Calculations on a neutral zirconium vacancy in Zr2VCo3 (R-3m) (24-atom cell, from the pure elements) with MS-PBEl (remark: doubtful: it includes the strain energy of another functional's geometry) yield a defect formation energy of 2.1 eV. With PET-MAD-S 1.6 (machine-learned potential), we obtain for neutral antisite gallium on the aluminum sublattice (site 2 of 3) in ordered Ga0.625Al0.375As0.125Sb0.875 (Pmm2) (32-atom cell, from the pure elements) a defect formation energy of 0.0 eV. With PET-OMAD-S (machine-learned potential), we obtain for a neutral gallium vacancy in InGa2Te4 (I-4) (35-atom cell, from the pure elements) a defect formation energy of -1.4 eV. Calculations on neutral antisite selenium on the sulfur sublattice (site 1 of 2) in Cd3Zn3S4Se2 (P1) (36-atom cell, from the pure elements) with DFT (r2SCAN) yield a defect formation energy of 0.2 eV.